Calculations on PaNdC2 [P2/m, monoclinic] with hybrid DFT (HSE06) yield a ΔEf of -0.45 eV per atom.
With DFT (r2SCAN), we obtain for fluorite-type PtAl2 [Fm-3m] a density of states within about 0.4 eV of the Fermi energy of 0.384 states/eV per atom.
With DFT (r2SCAN), we obtain for AlPtIrMn [I-4m2, tetragonal] a modulus of rigidity of 95.2 GPa, a Young's modulus E of 249 GPa, a Poisson's coefficient ν of 0.31, a D_calc of 13.8 g cm⁻³, a bulk modulus of 216 GPa and a universal elastic anisotropy (AU) of 0.70.
Calculations on Au3Ni2La [Imm2, orthorhombic] with DFT (r2SCAN) yield an occupation n_5d per La atom of 2.5, a centre of gravity of the occupied La 5d states with respect to the Fermi energy of -3.24 eV, an occupation n_4f per La atom of 0.2, a centre of gravity of the occupied La 4f states with respect to the Fermi energy of -2.34 eV, an occupation n_3d per Ni atom of 8.9 and a centre of gravity of the occupied Ni 3d states with respect to the Fermi energy of -1.17 eV.
Calculations on a (100) slab of BiSc2Te [Pbcm, orthorhombic] with r2SCAN+rVV10 yield a surface energy σ of 0.94 J/m^2.
Calculations on Na4KGeAs3 [Pnma, orthorhombic] with r2SCAN+SOC yield a spin splitting ΔEVB of 0.00 meV, a valence-band linear Rashba/Dresselhaus spin-splitting coefficient of 0.00 eV Å, a conduction-electron spin splitting of 0.00 meV and a spin-splitting coefficient αCB of 0.00 eV Å.
Calculations on Na2SrAg2As2 [R-3m] with DFT (r2SCAN) yield an absolute value of the nuclear quadrupole coupling constant of arsenic of 52.4 MHz and a maximum arsenic nuclear quadrupole resonance (NQR) frequency of 26.2 MHz.
Calculations on Bi2Se3 [P21/m] (at 300 K) with r2SCAN+rVV10 yield a median phonon group velocity (heat-carrying modes, κ_max direction) of 1.0 km/s and a median phonon lifetime (heat-carrying modes, κ_max direction) of 10 ps.